MgAuPd2 (P4/mmm, tetragonal)
functional: MS1
cell volume: 61.82 Å³
number of atoms in the cell: 4